Cd4TeS3 [Cm] by PET-OMAD-S (machine-learned potential) -> volume of the conventional unit cell 430.4 Å³, number of formula units Z 2, volume per atom 26.90 Å³
RaTiO3 [P4mm] by r2SCAN+rVV10 -> unit cell volume 68.10 Å³, number of formula units Z 1
VCoNiSi3 [R3m] by SevenNet-0 (machine-learned potential) -> unit-cell volume (hexagonal axes) 241.0 Å³, number of atoms in the cell 18
HfZrTaNbSn2 [Aem2] by PET-OMAD-S (machine-learned potential) -> unit cell volume 493.4 Å³, number of atoms in the cell 24, volume per atom 20.56 Å³